Computed values

| Compound | Method | Remark | Vibrational entropy S_vib at room temperature [k_B per atom] | ZPVE [meV/atom] |
|---|---|---|---|---|
| Sn0.65Zn0.35O1.65 glass | r²SCAN+rVV10 | a learned potential made the glass | 2.49 | 65.7 |
| B0.69C0.31 glass (ρ = 2.101 g/cm³) | r²SCAN+rVV10 | a learned potential made the glass | 0.902 | 126 |
| Si0.55B0.36Zr0.09O1.82 glass | r²SCAN+rVV10 | a learned potential made the glass | 1.76 | 109 |
| amorphous Ta52Si33Nb15 oxide | r²SCAN+rVV10 | a learned potential made the glass | 2.21 | 81.7 |
| Zn0.64Sn0.29Ga0.07O1.325 glass | r²SCAN+rVV10 | a learned potential made the glass | 2.65 | 62.2 |
| In0.58Ge0.23Mg0.19O1.52 glass | r²SCAN+rVV10 | a learned potential made the glass | 2.48 | 66.9 |
| B-H-N glass (30 at.% H and 21 at.% N, balance B, ρ = 2.272 g/cm³) | r²SCAN+rVV10 | a learned potential made the glass | 0.635 | 187 |
| Ta0.52Ge0.26Ti0.22O2.26 glass | r²SCAN+rVV10 | a learned potential made the glass | 2.33 | 74.5 |
| Hf0.73La0.21Ti0.06O1.895 glass | r²SCAN+rVV10 | a learned potential made the glass | 2.57 | 64.5 |
| Zn0.67Al0.33O1.165 glass | r²SCAN+rVV10 | a learned potential made the glass | 2.44 | 70.2 |
| Ge0.36As0.3Te0.34 glass | r²SCAN+rVV10 | a learned potential made the glass | 5.04 | 24.5 |
| amorphous Hf55Lu40Si5 oxynitride with 50% N | r²SCAN+rVV10 | a learned potential made the glass | 2.66 | 65.5 |
| W0.58Co0.27Ta0.15 glass | DFT (r2SCAN) | a learned potential made the glass | 4.40 | 27.8 |
| Ge0.08Sb0.36Te0.56 glass | r²SCAN+rVV10 | a learned potential made the glass | 5.99 | 17.6 |
| La2O3–B2O3–SiO2–MgO glass (13 mol% La2O3, 24 mol% B2O3, 10 mol% SiO2, 53 mol% MgO) | r²SCAN+rVV10 | a learned potential made the glass | 2.00 | 92.0 |
| amorphous Ge34Sb34Te32 | r²SCAN+rVV10 | a learned potential made the glass | 5.42 | 21.4 |